## Sr$_{2}$Ni$_{3}$O$_{8}$ (space group No. 12)
PET-OMat-S+D3(BJ) (machine-learned potential) results
bulk modulus B: 107 GPa

## TiTaCAs (space group No. 186)
r2SCAN meta-GGA results
R(450 nm): 46 %
R(550 nm): 47 %
R(633 nm): 51 %
R(650 nm): 52 %

## DyCoB$_{4}$ (space group No. 55)
r2SCAN, harmonic results
highest frequency in the r²SCAN phonon dispersion: 940 1/cm
r2SCAN frequency of the softest cell-doubling mode (imaginary shown as negative): 62 1/cm
ratio of the frequencies just above and just below the lowest phonon gap in r2SCAN (1 for a gapless spectrum): 1.07
C$_{V}$ per unit volume at 298 K (r²SCAN, harmonic): 2.866 MJ/(m³·K)

## chalcopyrite InAlAs$_{2}$, point defect As$_\text{In}$, at the chemical potential limit most favorable to the defect
r2SCAN+rVV10 with HSE06 band edges results
defect formation energy of the +2 charge state for E$_{F}$ at the valence band edge: 0.36 eV
defect formation energy of the +1 charge state for E$_{F}$ at the valence band edge: 0.64 eV
defect formation energy of the 0 charge state for E$_{F}$ at the valence band edge: 1.36 eV
defect formation energy of the -1 charge state for E$_{F}$ at the valence band edge: 3.21 eV
defect formation energy of the -2 charge state for E$_{F}$ at the valence band edge: 5.17 eV

## Mg$_{4}$Pt$_{2}$PdAu (space group No. 166), point defect Ag$_\text{Pt}$, 1 out of 8
rev-vdW-DF2 results
density of states N(E) averaged over approximately E$_{F}$ ± 0.4 eV: 0.331 states/eV per atom

## TlHgSbTe3 (space group Cmc21)
r2SCAN+rVV10 results
thallium electric field gradient (V$_{zz}$): 3.15 ×10²¹ V/m²
antimony electric field gradient (V$_{zz}$): -2.18 ×10²¹ V/m²
asymmetry parameter of the electric field gradient at Sb: 0.95
Sb quadrupolar coupling constant C$_{Q}$ (absolute value): 28.6 MHz
highest-frequency Sb NQR line: 7.62 MHz

## high-temperature germanium disulfide, Sm dopant on a Ge site, crystallographic site 4e, x/a = 0.17, y/b = 0.69, z/c = 0.78
r2SCAN+rVV10 with HSE06 band edges results
ZPL energy for electron capture by the 0 charge state: 2.25 eV
lattice reorganization energy λ (e⁻ capture, initial q = 0): 0.58 eV
average phonon energy ⟨ħω⟩ for electron trapping at a defect of charge 0: 36 meV
Huang–Rhys factor S (lower bound, electron capture, q = 0): 16.4
classical NMP barrier (e⁻ capture, initial charge state 0): 1.19 eV
PL band maximum ħω_max for radiative capture of a CBM electron in charge state 0: 1.67 eV

## CsGa$_{3}$Sb$_{4}$ (space group No. 21)
r2SCAN+rVV10 results
E$_{f}$: -0.29 eV per atom

## TaNb$_{12}$In$_{3}$ (space group No. 47), (122)-oriented surface
r2SCAN meta-GGA results
specific surface energy: 2.18 J/m²

## BaAu2P4 (space group Fddd)
HSE06 + SOC results
undoped Seebeck coefficient α at 600 K (scattering rate ∝ DOS): 218 μV/K
undoped Seebeck coefficient α at 900 K (scattering rate ∝ DOS): 279 μV/K

## Ti6Ni7Al16 (space group Fm-3m), neutral Ni vacancy (site 1 of 2), 29-atom cell
r2SCAN+rVV10 results
density of states N(E) averaged over approximately E$_{F}$ ± 0.4 eV: 0.450 states/eV per atom

## Heusler Co$_{2}$MnGa (space group No. 225), -0.8% strain applied along the [110] axis
MACE-MPA-0 (machine-learned potential) results
mean atomic volume: 11.8 Å^3/atom

## ScPd2In3 (space group Pmc21)
r2SCAN meta-GGA results
scandium electric field gradient (V$_{zz}$): 3.98 ×10²¹ V/m²
asymmetry parameter of the electric field gradient at Sc: 0.18
Sc quadrupolar coupling constant C$_{Q}$ (absolute value): 21.2 MHz
highest-frequency Sc NQR line: 4.52 MHz

## Mg$_{7}$Cu (space group No. 187)
r2SCAN meta-GGA results
Cu 3d contribution to N(E$_{F}$) in states per eV per Cu atom: 0.052

## K₂PaS₄Sc (space group P2/m)
r2SCAN meta-GGA results
magnetization M: 0.00 Bohr magnetons per atom

## Cu(111) [Fm-3m] grown on In$_{2}$Si$_{2}$O$_{7}$(110) [C2/m]
r2SCAN+rVV10 results
smallest cross-interface atomic separation: 2.08 Å
interface dipole: -0.0461 eV

## Ir$_{2}$P(111) [Fm-3m] grown on ZnO(0001)B [P6$_{3}$mc], coincidence cell 2
r2SCAN+rVV10 results
remark: this method failed a lab check: work of separation
separation work: 1.81 J/m²

## Ca$_{3}$YPd$_{8}$ (space group No. 160)
r2SCAN meta-GGA results
bulk modulus B: 110 GPa

## FeNi$_{2}$Cu (space group No. 123)
GGA-PBEsol results
mean atomic volume: 10.8 Å^3/atom

## RbLuO2 (space group R-3m)
an estimate of Ce³⁺'s light (r2SCAN+U ΔSCF and a learned potential's force constants) results
estimated Ce³⁺ Stokes shift: 0.32 eV
estimated bandwidth of each component of the Ce³⁺ emission doublet at 300 K: 245 meV

## Cu$_{3}$NbSeS$_{3}$ (space group No. 160)
r2SCAN + SOC results
n$_{i}$ at 900 K: 8.3e+15 cm⁻³

## Cs$_{3}$NiF$_{7}$ (space group No. 127)
r2SCAN+U results
r.m.s. amplitude of thermal vibration of Cs along the c-axis at T = 298 K: 0.140 Å
square root of the mean-square displacement (MSD) of Cs along an axis normal to c at 298 K: 0.160 Å
r.m.s. amplitude of thermal vibration of Ni along the c-axis at T = 298 K: 0.105 Å
square root of the mean-square displacement (MSD) of Ni along an axis normal to c at 298 K: 0.120 Å
r.m.s. amplitude of thermal vibration of F along the c-axis at T = 298 K: 0.153 Å
square root of the mean-square displacement (MSD) of F along an axis normal to c at 298 K: 0.171 Å

## VMo$_{6}$ (space group No. 166)
PET-OMat-S (machine-learned potential) results
lowest optical-branch frequency at the BZ center (negative for an imaginary mode): 167.1 1/cm

## Zn$_{2}$SnSiN$_{4}$ (space group No. 82)
r2SCAN meta-GGA results
1D u$_{rms}$(Zn) at 298 K: 0.071 Å
1D u$_{rms}$(Sn) at 298 K: 0.058 Å
1D u$_{rms}$(Si) at 298 K: 0.055 Å
1D u$_{rms}$(N) at 298 K: 0.065 Å

## YAgSn (space group No. 186)
r2SCAN meta-GGA results
R(450 nm): 47 %
R(550 nm): 56 %
R(633 nm): 59 %
R(650 nm): 58 %

## Y$_{2}$Rh$_{3}$IrGe$_{4}$ (space group No. 115)
r2SCAN meta-GGA results
yttrium electric field gradient (V$_{zz}$): -3.48 ×10²¹ V/m²
asymmetry parameter of the electric field gradient at Y: 0.08

## FeSbO$_{3}$ (space group No. 36), (110)-oriented surface
r2SCAN+U results
surface ionization potential: 6.05 eV

## FrGaCr$_{2}$O$_{8}$ (space group No. 147)
r2SCAN+U results
number of electrons in occupied 2p states per O atom: 4.7
occupied O 2p band centre relative to the VBM: -2.02 eV

## Y5AgSe8 (space group F-43m)
r2SCAN+rVV10 and r2SCAN results
effective e$_{33}$ along the optimum direction: 0.02 C/m2
highest longitudinal piezoelectric charge constant d: 0.5 pC/N
maximum shear piezoelectric charge constant: 0.9 pC/N
magnitude of the hydrostatic piezoelectric strain constant: 0.0 pC/N
maximum longitudinal piezoelectric voltage coefficient: 5.2 mV m/N
maximum thickness-mode electromechanical coupling coefficient k_t²: 0.0 %

## NiPd$_{2}$Pt$_{9}$ (space group No. 123)
r2SCAN + SOC results
Ni orbital moment for magnetization along the c axis: -0.015 Bohr magnetons
Pd orbital moment for magnetization along the c axis: -0.031 Bohr magnetons
orbital moment per Ni atom (M ∥ a): -0.031 Bohr magnetons
orbital moment per Pd atom (M ∥ a): -0.034 Bohr magnetons

## C$_{8}$H$_{9}$ClO$_{2}$ (space group No. 62)
r2SCAN+rVV10 shifted to the HSE06 gap results
refractive index along the a axis at 589 nm: 1.75
index of refraction for b-polarized light (589 nm): 1.89
refractive index n$_{c}$ at 589 nm: 1.74

## Pr$_{2}$SnI$_{2}$ (space group No. 164)
r2SCAN+rVV10 results
remark: 4f levels left out
convex hull distance ΔE$_{hull}$: 0.0 meV per atom
calculated density: 5.62 g cm⁻³
SOC-corrected formation energy: -1.345 eV per atom